Calculated properties

Task: estimate the r2SCAN meta-GGA result for Al6C3N2 (R-3m, No. 166) (absolute temperature 600 K).
Answer: median mean free path of heat carriers 16 nm, median heat-carrier speed 5.1 km/s and median lifetime of heat-carrying phonons 3.4 ps